Calculated properties

Within r2SCAN, Zn₃CaBa₂Ge₄ (space group P4̄m2, no. 115) is found to have a real part of the relative permittivity at 633 nm of 3.9 and an imaginary part of the dielectric function at 633 nm of 19.

Within r2SCAN with HSE06 band edges, a phosphorus-on-gallium antisite in Ga₈As₇P (space group F4̄3m, no. 216) (16e site (0.13, 0.13, 0.13)) (remark: further charges may be stable) is found to have a ZPL (h⁺ capture at q = 0) of 0.86 eV, a lattice relaxation energy for hole capture by the 0 charge state of 0.16 eV, a mean phonon energy ħω for hole capture at q = 0 of 24 meV, a Huang–Rhys factor (lower bound) for hole capture in the 0 charge state of 6.6, a classical activation energy for non-radiative capture of a hole by the defect with charge 0 of 0.74 eV and a peak emission energy E_em for hole capture at charge 0 (if radiative) of 0.69 eV.

Within RPBE, a (0001)-oriented Mo₂Ta₅Pd₂N₆ surface (space group P3m1, no. 156) is found to have a H adsorption energy (RPBE) of -0.19 eV.

Within r2SCAN, NaHfO₅As (space group C2/c, no. 15) is found to have a number of electrons in occupied 2p states per O atom of 5.0 and an O 2p-band center vs. VBM (occupied states) of -2.60 eV.

Li2Pb2NpO6 (space group P-3) was studied in r2SCAN+rVV10, where its ΔE to next VB (same spin) equals 0.42 eV and its depth of the opposite-spin valence-band top below the VBM equals 0.36 eV.

Within r2SCAN, Zr3Pd12In (space group P4/mmm) is found to have a principal EFG component V_zz at the In site of 0.80 ×10²¹ V/m², a (V_xx − V_yy)/V_zz at the In site of 0.00, an In NQCC (absolute value) of 14.9 MHz and a highest In NQR frequency of 2.49 MHz.

Within HSE06, CuGePSe (space group R3m, no. 160) (+1.5% biaxial strain in (101̄0), no Poisson relaxation) is found to have a N(E) within ~0.2 eV of E_F of 0.037 states/eV per atom.

Within HSE06, a neutral rhodium vacancy defect in Sn₄Rh (space group C2/m, no. 12) (supercell size: 30 atoms, chemical potential limit: Rh-rich) (remark: doubtful: it includes the strain energy of another functional's geometry) is found to have a ΔE_f of 2.44 eV.

Within r2SCAN, SnMgTh (space group I4/mmm, no. 139) is found to have an E_form of -0.53 eV/atom.

Within r2SCAN+rVV10, InYbCs₂I₆ (space group Fm3̄m, no. 225) is found to have a mean atomic volume of 46.1 A^3/atom.

Within r2SCAN, AlB2-type zirconium boride is found to have a modulus of rigidity of 239 GPa and an elastic modulus of 540 GPa. In experiments on it, the shear modulus is 220 GPa (ceramic) and the Young's modulus is 503 GPa (297 K).

Ag₃Na₂KP₂ (space group R3̄m, no. 166) was studied in r2SCAN, where its number of electrons in occupied 3p states per K atom equals 6.0, its K 3p-band center vs. VBM (occupied states) equals -14.71 eV, its number of electrons in occupied 4d states per Ag atom equals 9.8, its Ag 4d-band center vs. VBM (occupied states) equals -4.68 eV, its number of electrons in occupied 3p states per P atom equals 4.4 and its P 3p-band center vs. VBM (occupied states) equals -1.98 eV.